First-principles data

Calculations on Ba$_{2}$IrPdAl$_{4}$ in Amm2 with DFT (r2SCAN) yield a calculated band-gap energy (incl. SOC) of 0.00 eV.